* In4Bi3Sb (indium bismuth antimonide) (space group P-43m, #215): DFT (PBEsol) cell volume 296.7 Å³, number of formula units Z 1
* rocksalt zirconium monoarsenide: r²SCAN+rVV10 cell volume (Z = 4) 161.4 Å³, volume per atom 20.17 Å³
* Cu3In2AlO6 (copper indium aluminum oxide) (space group C2/m, #12): MACE-MPA-0+D3(BJ) (machine-learned potential) cell volume 303.5 Å³, number of formula units Z 2, volume per atom 12.65 Å³
* Ca-Pd-Sn compound Ca2Pd6Sn (space group P-3m1, #164): r²SCAN+D3(BJ)+SOC cell volume (Z = 1) 167.2 Å³
* Na2Se2 (space group P63/mmc): HSEsol cell volume (8 atoms) 198.2 Å³, volume per atom 24.77 Å³
* Hf2CI2 (space group P21/m, #11): r²SCAN+rVV10 cell volume 731.4 Å³, number of atoms in the cell 30
* NbNiGe (space group Pnma): HSE06 hybrid DFT cell volume 168.1 Å³, number of formula units Z 4, volume per atom 14.01 Å³
* AlGaP2 (aluminum gallium phosphide) (space group P-4m2, #115): GFN1-xTB (tight binding) cell volume 87.70 Å³, number of formula units Z 1
* rocksalt sodium fluoride: r²SCAN+rVV10 cell volume 95.52 Å³, number of formula units Z 4
* Rb5Fe3O6 (space group I-42d): r²SCAN+U cell volume (56 atoms) 1110 Å³
* cobalt metaborate (CoB2O4) (space group Pc, #7): r²SCAN+U cell volume 118.3 Å³, number of atoms in the cell 14
* Ag-Au-Sn compound Ag2AuSn (space group P3m1, #156): TPSS cell volume (4 atoms) 77.15 Å³
* Au2ZnSnTe4 (space group I-42m): r²SCAN+D3(BJ)-ATM cell volume 498.4 Å³, number of formula units Z 2, volume per atom 31.15 Å³
* CrFCl2 (space group Immm): rev-vdW-DF2 cell volume 149.7 Å³, number of atoms in the cell 8
* LaBi4AgS8 (space group R3m): HSE06 hybrid DFT cell volume (hexagonal axes, Z = 3) 1219 Å³
* matlockite-type bismuthyl bromide: r²SCAN+D4 cell volume (Z = 2) 127.1 Å³
* CsSbS2 (space group P21/c, #14): optB86b-vdW cell volume 513.0 Å³, number of atoms in the cell 16
* CaCd3O4 (space group Pm-3m): r2SCAN meta-GGA cell volume 105.4 Å³, number of atoms in the cell 8, volume per atom 13.17 Å³
* LaAcNi2O5 (lanthanum actinium nickel oxide) (space group P4/mmm, #123): r²SCAN+U+rVV10 cell volume 115.1 Å³, number of atoms in the cell 9
* Au8In2SnPbSb4 (space group Cmmm, #65): HSE06 hybrid DFT cell volume (32 atoms) 749.1 Å³
* C12H19NO7 (space group P21): r²SCAN+rVV10 cell volume (Z = 2) 634.1 Å³
* Ti3ZrSi8 (titanium zirconium silicide) (space group Cm, #8): PET-MAD-S 1.6 (machine-learned potential) cell volume 355.6 Å³, number of atoms in the cell 24
* Pb5HgSe6 (lead mercury selenide) (space group C2/m, #12): PET-OMat-S (machine-learned potential) cell volume (24 atoms) 698.5 Å³
* Zn4Te3S (space group P-43m): WC cell volume 210.2 Å³, number of formula units Z 1
* Co-Ag compound Co7Ag3 (space group Amm2, #38): DFT (PBEsol) cell volume (Z = 2) 249.4 Å³
* CdHgSSe (space group R3m, #160): Stillinger-Weber (force field) cell volume (hexagonal axes, 12 atoms) 316.4 Å³
* AgInAt4 (space group I-4, #82): r²SCAN+SOC cell volume 555.2 Å³, number of atoms in the cell 12
* Ca3SiF2 (space group Cmcm, #63): HSE06 hybrid DFT cell volume 517.6 Å³, number of formula units Z 4
* MgBe2As2 (space group P-3m1): DFT-LDA cell volume 76.05 Å³, number of atoms in the cell 5
* Ag2MnZrSe4 (space group Fmm2): PET-OMat-S+D3(BJ) (machine-learned potential) cell volume (Z = 4) 837.0 Å³
* Zr3C (space group R-3c): DFT (PBE) cell volume (hexagonal axes, Z = 6) 456.9 Å³, volume per atom 19.04 Å³
* Ti-Nb-Ga compound TiNb2Ga4 (space group I4/mmm, #139): MACE-MPA-0 (machine-learned potential) cell volume (Z = 2) 231.7 Å³